Calculated properties

We ran r2SCAN meta-GGA on NbW3Mo4 intermetallic (space group Pmmm, no. 47) and found that its volume-specific absorption cross-section σ_abs/V of a small sphere in H₂O (400–700 nm) is 10 μm²/μm³ and its volume-specific absorption cross-section σ_abs/V of a small sphere in H₂O (700–1350 nm) is 4.1 μm²/μm³.
We ran r2SCAN meta-GGA on the holmium nickel arsenide Ho2NiAs2 (space group P6_3/mmc, no. 194) and found that its volume-specific absorption cross-section σ_abs/V of a small sphere in H₂O (400–700 nm) is 14 μm²/μm³ and its volume-specific absorption cross-section σ_abs/V of a small sphere in H₂O (700–1350 nm) is 5.3 μm²/μm³.
We ran r2SCAN meta-GGA on the plutonium bismuth hydride Pu3BiH3 (space group Pm-3n, no. 223) and found that its volume-specific absorption cross-section σ_abs/V of a small sphere in H₂O (400–700 nm) is 12 μm²/μm³ and its volume-specific absorption cross-section σ_abs/V of a small sphere in H₂O (700–1350 nm) is 8.4 μm²/μm³.
When YZr2Co2 intermetallic (space group I4/mmm, no. 139) is calculated with r2SCAN meta-GGA, the volume-specific absorption cross-section σ_abs/V of a small sphere in H₂O (400–700 nm) is 12 μm²/μm³ and the volume-specific absorption cross-section σ_abs/V of a small sphere in H₂O (700–1350 nm) is 4.8 μm²/μm³.
When Ba4Ag3Sn (space group Pmm2) is calculated with r2SCAN meta-GGA, the volume-specific absorption cross-section σ_abs/V of a small sphere in H₂O (400–700 nm) is 30 μm²/μm³ and the volume-specific absorption cross-section σ_abs/V of a small sphere in H₂O (700–1350 nm) is 8.1 μm²/μm³.
We ran r2SCAN meta-GGA on Y2CuIn8 intermetallic (space group P4/mmm, no. 123) and found that its volume-specific absorption cross-section σ_abs/V of a small sphere in H₂O (400–700 nm) is 12 μm²/μm³ and its volume-specific absorption cross-section σ_abs/V of a small sphere in H₂O (700–1350 nm) is 3.5 μm²/μm³.
We ran r2SCAN meta-GGA on Ag2 B1 Ba1 S4 (space group I-42m, no. 121) and found that its volume-specific absorption cross-section σ_abs/V of a small sphere in H₂O (400–700 nm) is 3.3 μm²/μm³ and its volume-specific absorption cross-section σ_abs/V of a small sphere in H₂O (700–1350 nm) is 17 μm²/μm³.
We ran r2SCAN meta-GGA on MoFeIr2 intermetallic (space group I4/mmm, no. 139) and found that its volume-specific absorption cross-section σ_abs/V of a small sphere in H₂O (400–700 nm) is 7.1 μm²/μm³ and its volume-specific absorption cross-section σ_abs/V of a small sphere in H₂O (700–1350 nm) is 3.7 μm²/μm³.
When Ba2CaPt7Al2 intermetallic (space group R-3m, no. 166) is calculated with r2SCAN meta-GGA, the volume-specific absorption cross-section σ_abs/V of a small sphere in H₂O (400–700 nm) is 20 μm²/μm³ and the volume-specific absorption cross-section σ_abs/V of a small sphere in H₂O (700–1350 nm) is 4.9 μm²/μm³.
When Remeika phase Sm3Rh4Sn13 is calculated with r2SCAN meta-GGA, the volume-specific absorption cross-section σ_abs/V of a small sphere in H₂O (400–700 nm) is 11 μm²/μm³ and the volume-specific absorption cross-section σ_abs/V of a small sphere in H₂O (700–1350 nm) is 3.7 μm²/μm³.
We ran r2SCAN meta-GGA on Tl8Pb intermetallic (space group I4/mmm, no. 139) and found that its volume-specific absorption cross-section σ_abs/V of a small sphere in H₂O (400–700 nm) is 12 μm²/μm³ and its volume-specific absorption cross-section σ_abs/V of a small sphere in H₂O (700–1350 nm) is 2.9 μm²/μm³.
We ran r²SCAN+rVV10 on Ba3ZnGa intermetallic (space group Cmcm, no. 63) and found that its volume-specific absorption cross-section σ_abs/V of a small sphere in H₂O (400–700 nm) is 34 μm²/μm³ and its volume-specific absorption cross-section σ_abs/V of a small sphere in H₂O (700–1350 nm) is 6.8 μm²/μm³.
When the hafnium zinc silicide Hf2ZnSi (space group P2_1/m, no. 11) is calculated with r2SCAN meta-GGA, the volume-specific absorption cross-section σ_abs/V of a small sphere in H₂O (400–700 nm) is 15 μm²/μm³ and the volume-specific absorption cross-section σ_abs/V of a small sphere in H₂O (700–1350 nm) is 7.5 μm²/μm³.
When ordered Sr0.5Ca0.5Mg (space group P4/mmm, no. 123) is calculated with r2SCAN meta-GGA, the volume-specific absorption cross-section σ_abs/V of a small sphere in H₂O (400–700 nm) is 36 μm²/μm³ and the volume-specific absorption cross-section σ_abs/V of a small sphere in H₂O (700–1350 nm) is 8.9 μm²/μm³.
When La5 N1 Se4 (space group I4/mmm, no. 139) is calculated with r²SCAN+rVV10, the volume-specific absorption cross-section σ_abs/V of a small sphere in H₂O (400–700 nm) is 18 μm²/μm³ and the volume-specific absorption cross-section σ_abs/V of a small sphere in H₂O (700–1350 nm) is 24 μm²/μm³.
When Ba2MgZn2 intermetallic (space group C2/c, no. 15) is calculated with r2SCAN meta-GGA, the volume-specific absorption cross-section σ_abs/V of a small sphere in H₂O (400–700 nm) is 33 μm²/μm³ and the volume-specific absorption cross-section σ_abs/V of a small sphere in H₂O (700–1350 nm) is 5.2 μm²/μm³.
We ran r2SCAN meta-GGA on Ca4Ag2Au5 intermetallic (space group P2/m, no. 10) and found that its volume-specific absorption cross-section σ_abs/V of a small sphere in H₂O (400–700 nm) is 26 μm²/μm³ and its volume-specific absorption cross-section σ_abs/V of a small sphere in H₂O (700–1350 nm) is 9.6 μm²/μm³.
We ran r2SCAN meta-GGA on ZnSc4Se2S (space group P2/m) and found that its volume-specific absorption cross-section σ_abs/V of a small sphere in H₂O (400–700 nm) is 27 μm²/μm³ and its volume-specific absorption cross-section σ_abs/V of a small sphere in H₂O (700–1350 nm) is 8.5 μm²/μm³.
When C1 N3 Zr4 (space group Pm-3m, no. 221) is calculated with r2SCAN meta-GGA, the volume-specific absorption cross-section σ_abs/V of a small sphere in H₂O (400–700 nm) is 44 μm²/μm³ and the volume-specific absorption cross-section σ_abs/V of a small sphere in H₂O (700–1350 nm) is 2.0 μm²/μm³.
When the potassium nickel arsenide K2Ni12As7 (space group P-6, no. 174) is calculated with r2SCAN meta-GGA, the volume-specific absorption cross-section σ_abs/V of a small sphere in H₂O (400–700 nm) is 23 μm²/μm³ and the volume-specific absorption cross-section σ_abs/V of a small sphere in H₂O (700–1350 nm) is 5.6 μm²/μm³.
When SrAuGa3 intermetallic (space group I4mm, no. 107) is calculated with r2SCAN meta-GGA, the volume-specific absorption cross-section σ_abs/V of a small sphere in H₂O (400–700 nm) is 18 μm²/μm³ and the volume-specific absorption cross-section σ_abs/V of a small sphere in H₂O (700–1350 nm) is 4.7 μm²/μm³.
We ran r2SCAN meta-GGA on CaMg2Ga2 (space group C2/m) and found that its volume-specific absorption cross-section σ_abs/V of a small sphere in H₂O (400–700 nm) is 14 μm²/μm³ and its volume-specific absorption cross-section σ_abs/V of a small sphere in H₂O (700–1350 nm) is 6.3 μm²/μm³.
We ran r2SCAN meta-GGA on La3Mg4Pd4 intermetallic (space group Immm, no. 71) and found that its volume-specific absorption cross-section σ_abs/V of a small sphere in H₂O (400–700 nm) is 23 μm²/μm³ and its volume-specific absorption cross-section σ_abs/V of a small sphere in H₂O (700–1350 nm) is 5.0 μm²/μm³.
When Y2RhPdGa4 intermetallic (space group Amm2, no. 38) is calculated with r2SCAN meta-GGA, the volume-specific absorption cross-section σ_abs/V of a small sphere in H₂O (400–700 nm) is 19 μm²/μm³ and the volume-specific absorption cross-section σ_abs/V of a small sphere in H₂O (700–1350 nm) is 6.3 μm²/μm³.